Calculated properties

| compound | symmetry | case | theory | remark | result |
|---|---|---|---|---|---|
| chalcopyrite GaAlN₂ | - | carbon replacing nitrogen | HSE06 hybrid DFT | - | (+1/0) level relative to the valence band maximum 0.48 eV; (+1/0) level's depth below the conduction band minimum 3.75 eV; (0/-1) level relative to the valence band maximum 1.34 eV; (0/-1) level's depth below the conduction band minimum 2.89 eV |
| trigonal ScTi₃Sb₂P₂ | No. 156 | - | r2SCAN meta-GGA | - | lowest zone-centre optic mode frequency (negative when imaginary) 90.54 1/cm |
| hexagonal TiB₂(10-12) contact on tetragonal K₂HgO₂(001) | - | - | r²SCAN+rVV10 with HSE06 band edges | this method failed a lab check: a barrier's change between two metals on one substrate | Schottky barrier Φ_n 0.98 eV; Schottky barrier Φ_p 2.30 eV |
| NaLiSrSiO4 | I-4 | - | r2SCAN meta-GGA | - | lowest zone-centre optic mode frequency (negative when imaginary) 156.2 1/cm; mean high-frequency relative permittivity 2.813; n_avg (long-wavelength limit, mean over directions) 1.677; extraordinary minus ordinary refractive index 0.026 |
| triclinic C₆H₈Ag₂N₄O₆S (1 1 -1) | No. 2 | H (out of AgCHO) termination above HO (out of HO₂), a half-occupied layer of H, CNO, a half-occupied layer of H, O (out of HO₂), AgH, CH₂N₂SO, C, AgCO (out of AgCHO) and H, from the bulk band edges | HSE06 hybrid DFT | - | E_vac − E_CBM 3.83 eV |
| monoclinic Pt₃In | No. 12 | - | r2SCAN meta-GGA | - | lattice parameter a 5.782 Å; b-axis lattice constant 5.782 Å; lattice constant c 8.298 Å |
| amorphous Nb67Ti20Pb13 oxide | - | - | r²SCAN+rVV10 | a learned potential made the glass | average BEC of Nb 6.22 e; average BEC of O -2.56 e; average BEC of Pb 3.40 e; average BEC of Ti 5.14 e |
| Mg3Zn3Se5Te | P3m1 | - | SevenNet-l3i5 (machine-learned potential) | - | volume 26.5 Å³ per atom |